Cd$_{2}$Mg$_{2}$S$_{3}$Te (P3m1, trigonal) by optB88-vdW -> unit cell volume 215.8 Å³, number of formula units Z 1, volume per atom 26.98 Å³
B1 RbCl by DFT (PBE) -> unit cell volume (Z = 4) 302.6 Å³